DFT results

| compound | space group | theory | remark | result |
|---|---|---|---|---|
| Zr12O13 | C2 | r²SCAN | - | unit cell volume (Z = 2) 629.0 Å³ |
| 4H-zinc sulfide | - | HSE06 | doubtful: the cell may not be fully relaxed | unit cell volume (Z = 4) 158.5 Å³ |
| calcium ferrate(IV) | P2_1/c | r2SCAN+U | - | unit cell volume 214.2 Å³; number of formula units Z 4 |
| C12H10Cl3P | C2/c | r2SCAN+rVV10 | - | unit cell volume 1196 Å³; number of atoms in the cell 104 |
| ordered Ta1.5Nb0.5O5 | P1 | PET-OMat-S+D3(BJ) (machine-learned potential) | - | unit cell volume 170.3 Å³; number of atoms in the cell 14; volume per atom 12.16 Å³ |
| CsAgO | I4/mmm | PBE+D3(BJ) | - | unit cell volume (Z = 8) 644.1 Å³ |
| ordered BaHf0.5Ti0.5O3 | P4/mmm | PET-OMAD-S (machine-learned potential) | doubtful: the cells may differ in a second way, such as a distortion that only some of them made, so their differences needn't come from the stated change | unit cell volume (10 atoms) 134.2 Å³ |
| CaZnSi2 | R-3m | HSE06 | - | unit cell volume (hexagonal axes, Z = 3) 242.4 Å³ |
| SrCu4In | F-43m | SevenNet-0 (machine-learned potential) | - | unit cell volume (24 atoms) 407.5 Å³ |
| Cu3Ag | P21/m | r²SCAN | - | unit cell volume (Z = 2) 103.8 Å³ |
| nickeline (nickel arsenide) | P6_3/mmc | r2SCAN-L | - | unit cell volume (Z = 2) 57.72 Å³ |
| Sr2B2O5 | P-1 | r²SCAN | - | unit cell volume (Z = 2) 252.4 Å³ |